Computed values

Crystal	Space group	Theory	D(E$_{F}$) [per eV per atom]
orthorhombic Sc$_{11}$Pt$_{4}$Ga$_{9}$	#65	r²SCAN	0.43